Lu₃ScO₆ (Ia-3) by r²SCAN → net magnetic moment per formula unit 0.00 μB
CoPtNi (P3m1) by PW91 (remark: another spin order may be lower) → net magnetic moment per formula unit 2.75 μB